Compound  Symmetry  System  Method  Average distance between Sn and its 4 nearest neighbours [Å]  Average distance between Si and its 4 nearest neighbours [Å]
ordered RhSn$_{0.5}$Si$_{0.5}$S  No. 4  2 + 2 superlattice  r2SCAN  2.569  2.468